Calculated properties

At the r2SCAN meta-GGA level, orthorhombic Sc7Sn3C2 (Cmmm) shows a states at the Fermi level per eV per atom of its element (Sc 3d) of 0.64, a states at the Fermi level per eV per atom of its element (Sn 5s) of 0.010, a states at the Fermi level per eV per atom of its element (Sn 5p) of 0.072 and a states at the Fermi level per eV per atom of its element (C 2p) of 0.028.
At the r2SCAN meta-GGA level, cubic Co16Ni13 (I-43m) shows a states at the Fermi level per eV per atom of its element (Co 3d) of 0.63 and a states at the Fermi level per eV per atom of its element (Ni 3d) of 0.79.
According to r2SCAN meta-GGA, monoclinic LaMg11Ag (C2/m) has a states at the Fermi level per eV per atom of its element (La 5d) of 1.31, a states at the Fermi level per eV per atom of its element (La 4f) of 0.086 and a states at the Fermi level per eV per atom of its element (Ag 4d) of 0.022.
According to r2SCAN meta-GGA, monoclinic Sc2Mo2C3 (C2/m) has a states at the Fermi level per eV per atom of its element (Sc 3d) of 0.27, a states at the Fermi level per eV per atom of its element (Mo 4d) of 0.43 and a states at the Fermi level per eV per atom of its element (C 2p) of 0.12.
According to r2SCAN meta-GGA, monoclinic Cs3Rb2UO6 (C2/m) has a states at the Fermi level per eV per atom of its element (U 6d) of 0.001, a states at the Fermi level per eV per atom of its element (U 5f) of 0.23 and a states at the Fermi level per eV per atom of its element (O 2p) of 0.39.
According to r2SCAN meta-GGA, monoclinic Ca2RuSi2 (C2/m) has a states at the Fermi level per eV per atom of its element (Ca 3d) of 0.32, a states at the Fermi level per eV per atom of its element (Ru 4d) of 0.70 and a states at the Fermi level per eV per atom of its element (Si 3p) of 0.35.
At the r2SCAN meta-GGA level, orthorhombic Sr12Ag5In (Immm) shows a states at the Fermi level per eV per atom of its element (Sr 4d) of 0.64, a states at the Fermi level per eV per atom of its element (Ag 4d) of 0.018, a states at the Fermi level per eV per atom of its element (In 5s) of 0.004 and a states at the Fermi level per eV per atom of its element (In 5p) of 0.92.
At the r2SCAN+rVV10 level, tetragonal Cs3Ag2Br7 (I4/mmm) shows a states at the Fermi level per eV per atom of its element (Ag 4d) of 0.30 and a states at the Fermi level per eV per atom of its element (Br 4p) of 0.23.
At the r2SCAN meta-GGA level, monoclinic Zr2FeP2 (C2/m) shows a states at the Fermi level per eV per atom of its element (Zr 4d) of 0.23, a states at the Fermi level per eV per atom of its element (Fe 3d) of 0.37 and a states at the Fermi level per eV per atom of its element (P 3p) of 0.056.
According to r2SCAN meta-GGA, YPd8Cu4 (I4/mmm) has a states at the Fermi level per eV per atom of its element (Y 4d) of 0.28, a states at the Fermi level per eV per atom of its element (Pd 4d) of 0.40 and a states at the Fermi level per eV per atom of its element (Cu 3d) of 0.13.
At the r2SCAN meta-GGA level, Sc2PtP (Amm2) shows a states at the Fermi level per eV per atom of its element (Sc 3d) of 0.49, a states at the Fermi level per eV per atom of its element (Pt 5d) of 0.11 and a states at the Fermi level per eV per atom of its element (P 3p) of 0.057.
According to r2SCAN meta-GGA, cubic Zr3Co6Ge2 (Im-3m) has a states at the Fermi level per eV per atom of its element (Zr 4d) of 0.85, a states at the Fermi level per eV per atom of its element (Co 3d) of 0.74, a states at the Fermi level per eV per atom of its element (Ge 4s) of 0.007 and a states at the Fermi level per eV per atom of its element (Ge 4p) of 0.22.
At the r2SCAN meta-GGA level, tetragonal NiIr2Pt (I-4m2) shows a states at the Fermi level per eV per atom of its element (Ni 3d) of 1.01, a states at the Fermi level per eV per atom of its element (Ir 5d) of 0.74 and a states at the Fermi level per eV per atom of its element (Pt 5d) of 0.49.
At the r2SCAN meta-GGA level, InGa2Sn2 (I4/mmm) shows a states at the Fermi level per eV per atom of its element (In 5s) of 0.10, a states at the Fermi level per eV per atom of its element (In 5p) of 0.28, a states at the Fermi level per eV per atom of its element (Ga 4s) of 0.066, a states at the Fermi level per eV per atom of its element (Ga 4p) of 0.19, a states at the Fermi level per eV per atom of its element (Sn 5s) of 0.078 and a states at the Fermi level per eV per atom of its element (Sn 5p) of 0.29.
At the r2SCAN meta-GGA level, cubic FeCoAlGe (F-43m) shows a states at the Fermi level per eV per atom of its element (Fe 3d) of 0.33, a states at the Fermi level per eV per atom of its element (Co 3d) of 0.23, a states at the Fermi level per eV per atom of its element (Al 3p) of 0.058, a states at the Fermi level per eV per atom of its element (Ge 4s) of 0.004 and a states at the Fermi level per eV per atom of its element (Ge 4p) of 0.077.
At the r2SCAN meta-GGA level, hexagonal ScCu3Al2 (P6_3/mmc) shows a states at the Fermi level per eV per atom of its element (Sc 3d) of 0.57, a states at the Fermi level per eV per atom of its element (Cu 3d) of 0.063 and a states at the Fermi level per eV per atom of its element (Al 3p) of 0.28.
According to r2SCAN meta-GGA, hexagonal Ti4ZnInN2 (P-6m2) has a states at the Fermi level per eV per atom of its element (Ti 3d) of 0.88, a states at the Fermi level per eV per atom of its element (Zn 3d) of 0.017, a states at the Fermi level per eV per atom of its element (In 5s) of 0.015, a states at the Fermi level per eV per atom of its element (In 5p) of 0.061 and a states at the Fermi level per eV per atom of its element (N 2p) of 0.026.
At the r2SCAN meta-GGA level, Ti4NbNi (P4/mmm) shows a states at the Fermi level per eV per atom of its element (Ti 3d) of 0.91, a states at the Fermi level per eV per atom of its element (Nb 4d) of 1.41 and a states at the Fermi level per eV per atom of its element (Ni 3d) of 0.44.
According to r2SCAN meta-GGA, monoclinic Sc2InGe (P2_1/m) has a states at the Fermi level per eV per atom of its element (Sc 3d) of 1.00, a states at the Fermi level per eV per atom of its element (In 5s) of 0.012, a states at the Fermi level per eV per atom of its element (In 5p) of 0.34, a states at the Fermi level per eV per atom of its element (Ge 4s) of 0.010 and a states at the Fermi level per eV per atom of its element (Ge 4p) of 0.16.
At the r2SCAN meta-GGA level, cubic Y4N3 (Pm-3m) shows a states at the Fermi level per eV per atom of its element (Y 4d) of 0.57 and a states at the Fermi level per eV per atom of its element (N 2p) of 0.049.
At the r2SCAN meta-GGA level, tetragonal BaAu2Al2 (I4/mmm) shows a states at the Fermi level per eV per atom of its element (Ba 5d) of 0.79, a states at the Fermi level per eV per atom of its element (Au 5d) of 0.11 and a states at the Fermi level per eV per atom of its element (Al 3p) of 0.74.
According to r2SCAN meta-GGA, orthorhombic Ac3NpN4 (Pmn2_1) has a states at the Fermi level per eV per atom of its element (Ac 6d) of 0.017, a states at the Fermi level per eV per atom of its element (Ac 5f) of 0.007, a states at the Fermi level per eV per atom of its element (Np 6d) of 0.085, a states at the Fermi level per eV per atom of its element (Np 5f) of 0.81 and a states at the Fermi level per eV per atom of its element (N 2p) of 0.006.
According to r2SCAN meta-GGA, tetragonal Sc4Bi2N (I4/mmm) has a states at the Fermi level per eV per atom of its element (Sc 3d) of 0.95, a states at the Fermi level per eV per atom of its element (Bi 6s) of 0.012, a states at the Fermi level per eV per atom of its element (Bi 6p) of 0.12 and a states at the Fermi level per eV per atom of its element (N 2p) of 0.060.
At the r2SCAN+rVV10 level, tetragonal LiLaBi2 (P4/nmm) shows a states at the Fermi level per eV per atom of its element (La 5d) of 0.21, a states at the Fermi level per eV per atom of its element (La 4f) of 0.081, a states at the Fermi level per eV per atom of its element (Bi 6s) of 0.013 and a states at the Fermi level per eV per atom of its element (Bi 6p) of 0.46.
At the r2SCAN meta-GGA level, Ca2Ag5Au4 (Fmmm) shows a states at the Fermi level per eV per atom of its element (Ca 3d) of 0.26, a states at the Fermi level per eV per atom of its element (Ag 4d) of 0.046 and a states at the Fermi level per eV per atom of its element (Au 5d) of 0.047.
At the r2SCAN meta-GGA level, monoclinic Mn3Te2Se2 (C2/m) shows a states at the Fermi level per eV per atom of its element (Mn 3d) of 0.28, a states at the Fermi level per eV per atom of its element (Te 5s) of 0.008, a states at the Fermi level per eV per atom of its element (Te 5p) of 0.65 and a states at the Fermi level per eV per atom of its element (Se 4p) of 0.36.
According to r2SCAN meta-GGA, orthorhombic V2P5 (Pnma) has a states at the Fermi level per eV per atom of its element (V 3d) of 0.95 and a states at the Fermi level per eV per atom of its element (P 3p) of 0.12.
At the r2SCAN meta-GGA level, ScMgRh4 (F-43m) shows a states at the Fermi level per eV per atom of its element (Sc 3d) of 0.31 and a states at the Fermi level per eV per atom of its element (Rh 4d) of 0.76.
At the r2SCAN meta-GGA level, orthorhombic La3RhPd2In2Sn (Amm2) shows a states at the Fermi level per eV per atom of its element (La 5d) of 0.83, a states at the Fermi level per eV per atom of its element (La 4f) of 0.12, a states at the Fermi level per eV per atom of its element (Rh 4d) of 0.57, a states at the Fermi level per eV per atom of its element (Pd 4d) of 0.14, a states at the Fermi level per eV per atom of its element (In 5s) of 0.030 and a states at the Fermi level per eV per atom of its element (In 5p) of 0.70.
According to r2SCAN meta-GGA, tetragonal ZrV4Mn5 (P4/mmm) has a states at the Fermi level per eV per atom of its element (Zr 4d) of 0.74, a states at the Fermi level per eV per atom of its element (V 3d) of 0.66 and a states at the Fermi level per eV per atom of its element (Mn 3d) of 0.36.
According to r2SCAN meta-GGA, trigonal ordered LaPt2Ga0.5Al0.5 (P-3m1) has a states at the Fermi level per eV per atom of its element (La 5d) of 0.49, a states at the Fermi level per eV per atom of its element (La 4f) of 0.078, a states at the Fermi level per eV per atom of its element (Pt 5d) of 0.15, a states at the Fermi level per eV per atom of its element (Ga 4s) of 0.055, a states at the Fermi level per eV per atom of its element (Ga 4p) of 0.51 and a states at the Fermi level per eV per atom of its element (Al 3p) of 0.54.
At the r2SCAN meta-GGA level, Y3Rh2Ir7 (R-3m) shows a states at the Fermi level per eV per atom of its element (Y 4d) of 0.32, a states at the Fermi level per eV per atom of its element (Rh 4d) of 0.96 and a states at the Fermi level per eV per atom of its element (Ir 5d) of 0.99.